* K2YUTe4 (space group P2/m): r²SCAN+rVV10 average Bader charge of K 0.79 e, average Bader charge of Y 1.88 e, average Bader charge of U 1.72 e, average Bader charge of Te -1.30 e
* Ti3O (space group P-31c): r2SCAN average Bader charge of Ti 0.49 e, average Bader charge of O -1.48 e